First-principles data

r²SCAN+D3(BJ) gives BeCu2SiS4 [I-4] a total energy with respect to the I-42m-ordered phase of -34.98 meV/atom.